DFT results

According to r2SCAN+U+rVV10, CrXeF<sub>6</sub> (space group P2<sub>1</sub>/c, monoclinic) has a shear modulus of 8.7 GPa, a Young's modulus of 22.3 GPa, a Poisson ratio of 0.29, a density of 3.79 g/cm³, a hydrostatic bulk modulus of 15.8 GPa and a universal anisotropy index of 3.7.
According to DFT-r2SCAN, La<sub>5</sub>MgGa<sub>4</sub> (space group P4/mmm, tetragonal) has a shear modulus of 24.7 GPa, a Young's modulus of 63.6 GPa, a Poisson ratio of 0.28, a density of 5.97 g/cm³, a hydrostatic bulk modulus of 49.2 GPa and a universal anisotropy index of 1.3.
At the DFT-r2SCAN level, KCuPO4 (space group P21) shows a shear modulus of 24.6 GPa, a Young's modulus of 64.1 GPa, a Poisson ratio of 0.30, a density of 3.33 g/cm³, a hydrostatic bulk modulus of 52.4 GPa and a universal anisotropy index of 0.68.
According to DFT-r2SCAN, Ni<sub>14</sub>GaSn (space group P4/mmm, tetragonal) has a shear modulus of 88.6 GPa, a Young's modulus of 232 GPa, a Poisson ratio of 0.31, a density of 9.34 g/cm³, a hydrostatic bulk modulus of 202 GPa and a universal anisotropy index of 0.73.